| Crystal | Space group | Functional | Result | measured |
|---|---|---|---|---|
| Br1 Fr2 I3 In1 Tl1 | Pm, monoclinic | PBEsol | highest phonon frequency at q = 0 for the cell used in the calculation 73.39 1/cm; excess enthalpy over a mechanical mixture of Pm Fr2Tl2I3Br and Pm Fr2In2I3Br -0.211 meV per atom | - |
| Cr8 Hf2 Ta1 Ti1 | P-4m2, tetragonal | r2SCAN | DOS within ~0.4 eV of EF 0.563 states/eV per atom; Voigt–Reuss–Hill shear modulus 83.71 GPa; VRH-averaged elastic modulus E 222.6 GPa; elastic constant C11 334.8 GPa; elastic constant C12 149.1 GPa; elastic constant C13 170.4 GPa | - |
| F3 Na1 O8 Pr2 S2 | C2/c, monoclinic | r2SCAN | electron mass 10° off the [10−1] direction 3.4 m0; electron effective mass along the b axis 5.7 m0; electron mass 27° off the [101] direction 5.9 m0 | - |
| Mg1 O15 V6 | Cm, monoclinic | r2SCAN+U | elastic tensor component C11 75.9 GPa; elastic tensor component C12 49.9 GPa; elastic tensor component C13 37.5 GPa; elastic tensor component C22 246 GPa; elastic tensor component C23 77.0 GPa; elastic tensor component C33 153 GPa | - |
| Pd2 Y3 Zn1 | P4/mmm, tetragonal | r2SCAN | plasma frequency ωp 4.54 eV; Fermi velocity vF (rms) 5.29 ×10⁵ m/s; figure of merit ρ0λ 13.2 ×10⁻¹⁶ Ω m²; lowest Drude plasma frequency 3.22 eV; largest principal plasma frequency 5.07 eV; ρλ product along the best axis 10.7 ×10⁻¹⁶ Ω m² | - |
| Br7 Ti1 Tl3 | Cm, monoclinic | r2SCAN+rVV10 | thallium 6s occupation number per atom 1.9; occupied Tl 6s band center relative to the valence band maximum -3.65 eV; thallium 6p occupation number per atom 0.8; titanium 3d occupation number per atom 2.5; occupied Ti 3d band center relative to the valence band maximum -2.86 eV; bromine 4p occupation number per atom 5.3 | - |
| P63/mmc MoS2(0001) on Fm-3m LiI(111) | - | r2SCAN+rVV10 | work of separation 0.301 J/m²; shortest film–substrate distance 2.66 Å; interface dipole (ID) -0.0901 eV | - |
| monoclinic GaTe | C2/m, monoclinic | r2SCAN+rVV10 | B/G ratio 1.59; vl 2.85 km s⁻¹; transverse sound velocity 1.66 km s⁻¹; mean sound velocity vm 1.85 km s⁻¹; ΘD 176 K; minimum lattice contribution to the thermal conductivity 0.35 W/m-K | Debye temperature 158 K (monoclinic) |